DFT results

Task: estimate the r²SCAN+U shifted to the HSE06 gap result for FeV(PO4)2(OH)2 [P-1].
Answer: refractive index at 589 nm in a direction 13° from the b axis 2.16, refractive index n for 589 nm light polarised at 25° to the c axis 2.28 and refractive index at 589 nm for light polarized at 30° to a 2.53

Q: What does r²SCAN+SOC give for Cu2Nb8O21 [C2/m] (remark: The undoped crystal's own electrons and holes change the coefficient by 10 μV/K or more up to 10¹⁸ per cm³ at 600 K and up to 10¹⁹ at 900 K, and the second set's often at heavier doping and lower temperature too. Those values, of which some even have their sign reversed, hang on the gap, and on giving electrons and holes the same relaxation time. r2SCAN usually makes a gap too narrow. HSE06 gives these bands a gap of 2.09 eV; The holes are so heavy that they may hop rather than move in bands, which the calculation assumes)?
A: The 600 K conductivity-to-relaxation-time ratio (undoped) is 0.00070 ×10¹⁸ per Ω m s and the 900 K conductivity-to-relaxation-time ratio (undoped) is 0.022 ×10¹⁸ per Ω m s.

Task: estimate the r2SCAN meta-GGA result for Zr3CuGa3 [C2/m].
Answer: mean Bader basin volume V_Bader of Zr 16.2 Å^3, mean Bader basin volume V_Bader of Cu 16.1 Å^3 and mean Bader basin volume V_Bader of Ga 20.5 Å^3

Q: What does r²SCAN+rVV10 give for ordered AgInTe0.5Se1.5 [C2]?
A: The EFG Vzz (Ag) is 2.39 ×10²¹ V/m², the Ag quadrupolar asymmetry parameter ηQ is 0.48, the EFG Vzz (In) is 0.65 ×10²¹ V/m², the In quadrupolar asymmetry parameter ηQ is 0.32, the absolute value of the nuclear quadrupole coupling constant of indium is 12.2 MHz and the highest pure quadrupole resonance frequency of indium is 2.02 MHz.

Task: estimate the r2SCAN meta-GGA result for Fe3Co2Ir [Cmmm].
Answer: net magnetization 2.33 μ_B/atom

Q: What does r²SCAN+rVV10 shifted to the HSE06 gap give for ordered AlSeI0.5Br0.5 [Cm]?
A: The refractive index at 589 nm for light polarized at 53° to a is 2.09, the refractive index nb at 589 nm is 2.17 and the refractive index n for 589 nm light polarised at 28° to the c axis is 2.23.

Q: What does r2SCAN meta-GGA give for Nb2W3Mo4 [P-3m1] ((0001) in-plane biaxial strain of -1%)?
A: The lowest q = 0 optical phonon frequency ν_opt (minus sign if imaginary) is 117.9 cm^-1.

Q: What does r2SCAN meta-GGA give for MgIrZn [Imma]?
A: The average volume per atom is 15.7 Å^3/atom.

Q: What does r2SCAN meta-GGA give for Cu2CoGa [F-43m]?
A: The mean Bader charge on copper atoms is -0.10 e, the mean Bader charge on cobalt atoms is -0.01 e and the mean Bader charge on gallium atoms is 0.21 e.

Task: estimate the r2SCAN meta-GGA result for the (061) face of Co3Al2B2 [Cmmm].
Answer: E_vac − EF 4.81 eV

Q: What does DFT (PBEsol) give for a (10-10) film of YPt2Ga (about 11 Å thick (on the ordered crystal's own axes), with Ni for the outermost Pt)?
A: The E_vac − EF is 3.46 eV.

Q: What does DFT (PBEsol) give for VNi2Al [P4/mmm]?
A: The mean density of states in a window of roughly ±0.2 eV centred on EF is 0.926 states/eV per atom and the average electron speed at the Fermi level is 3.216 10⁵ m/s.